r2SCAN+rVV10 run on tetragonal Rb₂PaI₂Br₄ (#139) finished: E_above_hull = 15 meV atom⁻¹, E_coh per atom = 3.66 eV atom⁻¹, mass density = 4.59 g/cc, formation enthalpy with spin-orbit coupling = -1.727 eV atom⁻¹
LAK run on Ru2NiAl2 (I4mm), -2.4% uniaxial strain along [001] finished: density of electronic states g(E) within roughly 0.2 eV on either side of the Fermi level = 0.929 states/eV per atom